We ran r2SCAN meta-GGA on the (112̄0) surface plane of Mg₃Rh₄Sc (R3̄m) and found that its surface energy is 1.74 J/m2.

When the (0 0 1) surface plane of CuSbTe₂ (Pnma) is calculated with r²SCAN+rVV10, the surface energy is 0.23 J/m2.

We ran r²SCAN+rVV10 on the (100) surface of HfSiO4 (I41/amd) and found that its surface energy is 1.37 J/m2.

When the (1 0 0) surface plane of full-Heusler HfRu₂Sn is calculated with r2SCAN meta-GGA, the surface energy is 2.57 J/m2.

We ran DFT-LDA on the (1 0 1) surface plane of Ir₄Rh₃ (I4/mmm) (8.0 Å film) (remark: doubtful: it includes the strain energy of another functional's geometry) and found that its surface energy is 3.66 J/m2.

When the (2 1 0) surface plane of MnPdPt (Pnma) is calculated with r2SCAN meta-GGA, the surface energy is 1.62 J/m2.

We ran r2SCAN meta-GGA on the (131) surface of Li2PbO3 (C2/c) and found that its surface energy is 0.72 J/m2.

When the (0 1 1) surface plane of Br₃CdRb (Pnma) (top layer Br, then Cd) is calculated with r²SCAN+rVV10, the surface energy is 0.29 J/m2.

When the (011) surface of Ba2Ca(HPO4)2(H2PO4)2 (P21/c) (ending in BaHO2 over HO) is calculated with r2SCAN meta-GGA, the surface energy is 0.42 J/m2.

We ran r²SCAN+rVV10 on the (021) surface of MoP2 (Cmc21) and found that its surface energy is 1.88 J/m2.

We ran r²SCAN+rVV10 on the (01-1) surface of CdI2Cl3 (P-1) (remark: may be polar) and found that its surface energy is 0.21 J/m2.

When the (21̄1̄2) surface plane of AlO₆ScTe (P312) is calculated with r2SCAN meta-GGA, the surface energy is 1.45 J/m2.

When the (100) surface of Bi3Sb2Te2 (C2/m) (21.6 Å film) is calculated with DFT (PBEsol), the surface energy is 0.26 J/m2.

We ran r2SCAN meta-GGA on the (101) surface of SrIn4 (I4/mmm) (ending in half a plane of Sr over In) and found that its surface energy is 0.55 J/m2.

When the (3 1 1) surface plane of Ga₆La₂Ni (Fm3̄m) (10.6 Å film) is calculated with DFT (PBEsol) (remark: doubtful: the cell, or its vacuum, may be too small for this result), the surface energy is 1.13 J/m2.

When the (112̄0) surface plane of HgMgNd (P6̄2m) is calculated with r2SCAN meta-GGA, the surface energy is 0.99 J/m2.

When the (021) surface of Ta3Os2 (Cmm2) is calculated with r2SCAN meta-GGA, the surface energy is 3.20 J/m2.

We ran r2SCAN meta-GGA on the (101) surface of LiCa2InGe2 (Pnma) (ending in Li over LiGe) and found that its surface energy is 0.99 J/m2.

We ran r2SCAN meta-GGA on the (1 1 1̄) surface plane of Cu₃O₄ (P2₁/c) and found that its surface energy is 0.95 J/m2.

We ran HSE06 hybrid DFT on the (1 1 0) surface plane of GeSc₅Te₄ (I4/m) (12.9 Å film) (remark: doubtful: it includes the strain energy of another functional's geometry) and found that its surface energy is 0.50 J/m2.

We ran r2SCAN meta-GGA on the (303̄1) surface plane of Co₃Zr₇ (P6₃mc) (no spin) and found that its surface energy is 1.87 J/m2.

We ran SOGGA on the (010) surface of CdZn2S3 (Cc) (17.6 Å film) (remark: doubtful: it includes the strain energy of another functional's geometry) and found that its surface energy is 0.48 J/m2.

We ran r²SCAN+rVV10 on the (1 0 0) surface plane of As₂Ba₂S₅ (Pca2₁) (top layer S (out of AsS), then As (out of AsS), S, S, Ba₂S, As₂S, S, Ba₂S, S, S, AsS, AsS, S, S, Ba₂S, S, As₂S, Ba₂S, S, S, AsS, AsS and S) and found that its surface energy is 0.55 J/m2.

We ran r2SCAN meta-GGA on the (1 1 2̄) surface plane of B₄₉C₇Tm₃ (P1) (remark: may be polar) and found that its surface energy is 2.79 J/m2.